{"formula": "AgClF", "sg": "C2/c", "xc": "hybrid DFT (HSE06)", "highest Ag on-site moment magnitude within atom-centered spheres [μ_B]": 0.44}
{"formula": "Mn4Cu2Ga2N", "sg": "P4/mmm", "xc": "DFT (r2SCAN)", "Mn 3d partial density of states at the Fermi level per eV per Mn atom": 0.50, "Cu 3d partial density of states at the Fermi level per eV per Cu atom": 0.081, "Ga 4s partial density of states at the Fermi level per eV per Ga atom": 0.050, "Ga 4p partial density of states at the Fermi level per eV per Ga atom": 0.29, "N 2p partial density of states at the Fermi level per eV per N atom": 0.064}
{"formula": "Ta7Mo5", "sg": "Cmmm", "xc": "DFT (r2SCAN)", "plasma frequency [eV]": 6.52, "vF,rms [×10⁵ m/s]": 6.05, "ρ0λ product [×10⁻¹⁶ Ω m²]": 7.56, "ħω_p,min [eV]": 5.21, "ωp,max [eV]": 7.17, "resistivity–mean free path product along the best axis [×10⁻¹⁶ Ω m²]": 6.15}
{"formula": "Ba6GeO2", "sg": "C2/m", "xc": "r2SCAN+rVV10", "energy cost of exfoliation per unit area (ΔE_exf) [meV/Å^2]": 35.0, "E_exf per atom [meV/atom]": 162, "N(EF) of the monolayer [per eV per atom]": 0.44, "Φ_monolayer [eV]": 2.78, "single-layer total magnetization [μB per formula unit]": 0.83}
{"formula": "MgMnVF6", "sg": "P42nm", "xc": "r2SCAN+U", "electron band mass [mₑ]": 0.56}
{"formula": "BaNi2Ir", "sg": "R-3m", "xc": "DFT (r2SCAN)", "hyperbolic spectral bandwidth Δ(ħω) [eV]": 0.00, "interband ε2 averaged over 800–2500 nm": 29}
{"formula": "C2H4K2N8O2", "sg": "P21/c", "xc": "r2SCAN+rVV10 shifted to the HSE06 gap", "refractive index at 589 nm for light polarized at 13° to a": 1.56, "n at 589 nm along the indicatrix axis 15° from the crystallographic c axis": 1.76, "refractive index for 589 nm light polarised parallel to the b-axis": 1.78}
{"formula": "LaY3V4O16", "sg": "C222", "xc": "DFT (r2SCAN)", "remark": "signs depend on the cell's orientation", "d14 coefficient for second-harmonic generation [pm/V]": 0.28}